Task: estimate the r2SCAN result for ErCo2B2 [I4/mmm].
Answer: interband contribution to ε_2 at 0.5 eV 17, interband contribution to ε_2 at 0.75 eV 21, interband contribution to ε_2 at 1 eV 31, interband contribution to ε_2 at 1.25 eV 23, interband contribution to ε_2 at 1.5 eV 17 and interband contribution to ε_2 at 2 eV 16

Q: What does r2SCAN give for RbAgF3 [I4/mcm]?
A: The ΔE_f is -2.07 eV/atom.

Task: estimate the PBEsol result for Ba₂AgSbO₆ [I4/m].
Answer: elastic modulus C33 120.8 GPa, elastic modulus C44 21.52 GPa, Hill-averaged Poisson ratio 0.344, longitudinal wave velocity of the polycrystalline aggregate 4.842 km s⁻¹, speed of sound (shear waves, polycrystal) 2.360 km s⁻¹ and θ_D from elastic constants 324.5 K

Q: What does r2SCAN give for Pt₃AuSi₆ [R-3m] (remark: elastically unstable)?
A: The elastic stiffness C11 is 197 GPa, the elastic stiffness C12 is 153 GPa, the elastic stiffness C13 is 96.0 GPa, the elastic stiffness C33 is 320 GPa, the elastic stiffness C44 is -29.1 GPa and the elastic stiffness C14 is 21.7 GPa.

Task: estimate the r2SCAN result for Y3CoGa3 [C2/m] (remark: metallic, and in good metals electrons carry most of the heat).
Answer: Pugh's ductility index (B/G) 1.60, v_l 4.81 km s⁻¹, transverse wave speed c_T 2.81 km s⁻¹, mean acoustic wave velocity 3.12 km s⁻¹, Debye temp. 333 K and minimum phonon thermal conductivity 0.75 W/(m·K)

Task: estimate the r2SCAN result for CoVWN4 [Ima2].
Answer: ΔE_f -0.38 eV/atom

Q: What does r2SCAN give for CsRe₃O₆F₁₀ [P-1]?
A: The shear modulus μ is 5 GPa and the modulus of elasticity is 14 GPa.

Task: estimate the r2SCAN+U, with HSE06's ε∞ result for Cu₂NiSiO₅ [C2/m].
Answer: max. Gamma-point phonon frequency (incl. LO/TO splitting) 1017 1/cm

Task: estimate the r2SCAN result for Ba₃Lu₂OsO₉ [P-3m1].
Answer: resistivity–mean free path product along the worst axis 122 ×10⁻¹⁶ Ω m² and spin polarization of the current 100 %

Q: What does PBEsol give for CaZnOTe [P6₃mc]?
A: The bulk modulus B is 55 GPa.

Q: What does r2SCAN give for a La₃Ag₄Si₄(100) slab [Immm] (La₃Ag₄Si₄-terminated, with La₃Ag₄Si₄ beneath)?
A: The γ_surf is 1.37 J/m².

Q: What does HSE06 + SOC give for BaSrAuSb [F-43m]?
A: The equilibrium electron-hole pair density of the undoped crystal at 600 K is 2.7e+16 per cm³ and the equilibrium electron-hole pair density of the undoped crystal at 900 K is 8.8e+17 per cm³.

Task: estimate the r2SCAN shifted to the HSE06 gap result for TlMgF₅ [C2/c].
Answer: absorption threshold for vertical transitions at α = 1 μm⁻¹ 5.56 eV, calculated absorption onset energy minus bandgap 0.32 eV, absorption threshold for vertical transitions at α = 10 μm⁻¹ 6.03 eV, direct absorption coefficient at 589 nm 0.00 per μm and photovoltaic efficiency limit of a 0.5 μm film from direct optical transitions 0.0 %

Q: What does PET-OMAD-S (machine-learned potential) give for Co₄Ni₄AsP₃ [I4mm] (at 10 GPa)?
A: The mean atomic volume is 10.7 Å³ per atom.

Q: What does PBEsol give for MgPb2SnSe4 [C2/m] (remark: without LO-TO splitting)?
A: The highest phonon wavenumber at q = 0 (without LO–TO splitting) is 198 1/cm.

Q: What does HSE06 give for RuPdGaAl [F-43m]?
A: The elastic modulus C44 is 104.3 GPa, the Hill-averaged Poisson ratio is 0.318, the longitudinal wave velocity of the polycrystalline aggregate is 5.801 km s⁻¹, the speed of sound (shear waves, polycrystal) is 2.999 km s⁻¹ and the θ_D from elastic constants is 418.7 K.

Q: What does r2SCAN give for the 119Sn Mössbauer spectrum of TaNb4Sn [C2/m]?
A: The tin isomer shift referenced to SnO₂ or CaSnO₃ is 1.48 mm/s, the ΔE_Q(Sn) is 0.52 mm/s, the tin electric field gradient (V_zz) is -6.25 ×10²¹ V/m² and the asymmetry parameter of the electric field gradient at Sn is 0.06.

Q: What does r2SCAN+rVV10 give for a NaCl-type SrTe(110) slab (SrTe-terminated, with SrTe beneath)?
A: The calculated band gap energy at the crystal face is 1.68 eV.

Task: estimate the r2SCAN result for Ti₂Pd₆Cu [Fmmm].
Answer: magnitude of C_Q(Cu) 12.6 MHz and highest zero-field quadrupole resonance frequency of the Cu nuclei 7.23 MHz

Task: estimate the HSE06 result for NbTeSeI₂ [C2/m].
Answer: calculated monolayer band gap 1.91 eV

Q: What does r2SCAN give for YPtCuGa₂ [P4/nmm]?
A: The interband contribution to ε_2 at 0.5 eV is 71, the interband contribution to ε_2 at 0.75 eV is 50, the interband contribution to ε_2 at 1 eV is 35, the interband contribution to ε_2 at 1.25 eV is 21, the interband contribution to ε_2 at 1.5 eV is 16 and the interband contribution to ε_2 at 2 eV is 12.

Task: estimate the PBEsol result for LiNbO3-type MgTiO3 [R3c] (+2.25% uniaxial strain along [1-100]) (remark: doubtful).
Answer: electron effective mass m* 1.83 m₀

Task: estimate the PBEsol result for Sb₃Se₂ [R-3m] (on the lattice of Sb3Te2) (remark: doubtful: a control may not isolate what it is meant to, or may not be quite as described; without LO-TO splitting).
Answer: highest phonon wavenumber at q = 0 (without LO–TO splitting) 167 1/cm

Q: What does r2SCAN+rVV10 with HSE06 band edges give for ThN(111) on a Ga₂AsP(100) [zincblende (110)] substrate, fit 4 (remark: this method failed a lab check: a barrier's change between two metals on one substrate)?
A: The Schottky barrier height for electrons is 0.908 eV and the Schottky barrier height for holes is 0.852 eV.

Q: What does HSE12s give for B5PAs2Sb2 [Imm2]?
A: The lowest optical phonon frequency at Γ (imaginary shown as negative) is 104.4 1/cm.

Task: estimate the r2SCAN result for ScPtGa [Pnma].
Answer: ΔE_f -1.15 eV/atom

Task: estimate the HSE06 result for BaSn₄(PO₄)₆ [R-3].
Answer: calculated bandgap 5.73 eV

Task: estimate the r2SCAN result for SmCoSi [P4/nmm].
Answer: maximum atomic-sphere spin moment excluding 4f moments 0.90 Bohr magnetons

Q: What does r2SCAN give for SrPtAuAl₅ [Imm2]?
A: The interband contribution to ε_2 at 0.5 eV is 24, the interband contribution to ε_2 at 0.75 eV is 26, the interband contribution to ε_2 at 1 eV is 28, the interband contribution to ε_2 at 1.25 eV is 27, the interband contribution to ε_2 at 1.5 eV is 24 and the interband contribution to ε_2 at 2 eV is 21.

Task: estimate the r2SCAN+rVV10 result for Th4SiPTe2 [P2/m].
Answer: volume-normalised absorption cross-section of a small spherical particle in water over 400–700 nm 15 μm²/μm³ and volume-normalised absorption cross-section of a small spherical particle in water over 700–1350 nm 12 μm²/μm³

Task: estimate the r2SCAN+rVV10 result for EuTh4As5 [C2/m].
Answer: avg. Bader charge (Eu) 1.38 e, avg. Bader charge (Th) 1.87 e and avg. Bader charge (As) -1.77 e

Task: estimate the r2SCAN result for Ga2Al4O9 [P-3c1] (at 300 K).
Answer: median mean free path of heat-carrying phonons 82 nm, median heat-carrier speed 5.1 km s⁻¹ and median τ_ph (heat carriers) 16 ps